| Compound | Space group | Functional | Shortest Pd–In bond length [Å] | Shortest In–Ga bond length [Å] |
|---|---|---|---|---|
| cubic Pd3In8Ga | Pm-3m, cubic | r2SCAN | 2.78 | 2.84 |